Simulation summary

| compound | symmetry | functional | maximum clamped-ion Pockels coefficient [pm/V] |
|---|---|---|---|
| Lu<sub>4</sub>Sr<sub>3</sub>O<sub>9</sub> | R32 | DFT (r2SCAN) | 0.11 |